compound & symmetry & method & result \\
\hline
Ag$_2$Au$_6$Sn & C2/m & DFT-r2SCAN & imaginary part of the dielectric constant due to interband transitions at 3 eV 7.7; imaginary part of the dielectric constant due to interband transitions at 5 eV 4.7 \\
LaNi4Pb & Cmmm & MACE-MPA-0 (machine-learned potential) & enthalpy of formation -0.18 eV/atom \\
Ba$_3$CrO$_5$ & I4/mcm & r2SCAN+U & average volume per atom 17.3 Å3/atom \\
RbCrP$_2$Se$_3$S$_4$ & C2 & r2SCAN+rVV10 & magnitude of the Cr quadrupole coupling constant 0.635 MHz; highest pure quadrupole resonance frequency of chromium 0.318 MHz; principal EFG component V$_{zz}$ at the P site 2.35 ×10²¹ V/m²; P-site field-gradient asymmetry parameter 0.38 \\